{"formula": "Cu4CoGe2S7", "sg": "No. 5", "xc": "DFT (r2SCAN)", "conduction-band effective mass [m_0]": 2.10}
{"formula": "Sr2PuO4", "sg": "No. 55", "xc": "DFT (r2SCAN)", "conduction-band effective mass [m_0]": 15.00}
{"formula": "CaPu2Se4", "sg": "No. 122", "xc": "DFT (r2SCAN)", "conduction-band effective mass [m_0]": 19.00}
{"formula": "V2O3", "sg": "No. 2", "xc": "r2SCAN+U", "conduction-band effective mass [m_0]": 13.00}